First-principles data

Ti-Mn-Ir compound Ti$_{2}$MnIr in No. 123 by r2SCAN meta-GGA => unscreened free-electron (Drude) plasma energy 3.55 eV, lowest principal unscreened plasma frequency 3.40 eV, lowest-energy plasmon 14.33 eV, solar absorptivity of the opaque material 42 %, daylight transmission at 10 nm thickness 10 %, energy width ΔE of the hyperbolic window 0.00 eV
scandium nickel aluminum silicide (Sc$_{2}$Ni$_{4}$AlSi$_{3}$) in No. 115 by r2SCAN meta-GGA => unscreened free-electron (Drude) plasma energy 4.73 eV, lowest principal unscreened plasma frequency 4.07 eV, lowest-energy plasmon 17.89 eV, Q$_{LSP}$ (−ε′/ε″) at 633 nm 0.04, solar absorptivity of the opaque material 41 %, daylight transmission at 10 nm thickness 35 %
MgZnAl6 in Amm2 by r2SCAN meta-GGA => unscreened free-electron (Drude) plasma energy 10.03 eV, lowest principal unscreened plasma frequency 9.74 eV, lowest-energy plasmon 15.14 eV, Q$_{LSP}$ (−ε′/ε″) at 633 nm 1.2, solar absorptivity of the opaque material 12 %, daylight transmission at 10 nm thickness 8 %
yttrium rhodium telluride (Y$_{2}$RhTe) in No. 160 by r2SCAN+rVV10 => unscreened free-electron (Drude) plasma energy 3.24 eV, lowest principal unscreened plasma frequency 3.04 eV, lowest-energy plasmon 13.86 eV, threshold photon energy ħω_ib for interband absorption 0.64 eV, solar absorptivity of the opaque material 58 %, daylight transmission at 10 nm thickness 35 %
Sr2AuZn4Si3 in P-4m2 by r2SCAN meta-GGA => unscreened free-electron (Drude) plasma energy 4.51 eV, lowest principal unscreened plasma frequency 2.65 eV, lowest-energy plasmon 13.18 eV, solar absorptivity of the opaque material 46 %, daylight transmission at 10 nm thickness 24 %, energy width ΔE of the hyperbolic window 0.10 eV
Ir-Zn compound IrZn$_{2}$ in No. 123 by r2SCAN meta-GGA => unscreened free-electron (Drude) plasma energy 6.56 eV, lowest principal unscreened plasma frequency 5.38 eV, lowest-energy plasmon 13.82 eV, Q$_{LSP}$ (−ε′/ε″) at 633 nm 1.1, solar absorptivity of the opaque material 32 %, daylight transmission at 10 nm thickness 53 %
Sc4GaAsSe2 in P2/m by r2SCAN meta-GGA => unscreened free-electron (Drude) plasma energy 2.56 eV, lowest principal unscreened plasma frequency 2.38 eV, lowest-energy plasmon 17.47 eV, solar absorptivity of the opaque material 56 %, daylight transmission at 10 nm thickness 40 %, energy width ΔE of the hyperbolic window 0.00 eV
Sc-Mg-Pd-Cu compound ScMgPdCu in No. 216 by r2SCAN meta-GGA => unscreened free-electron (Drude) plasma energy 6.34 eV, lowest-energy plasmon 12.22 eV, Q$_{LSP}$ (−ε′/ε″) at 633 nm 1.4, solar absorptivity of the opaque material 30 %, daylight transmission at 10 nm thickness 54 %, mean imaginary part of the interband dielectric function from 800 to 2500 nm 22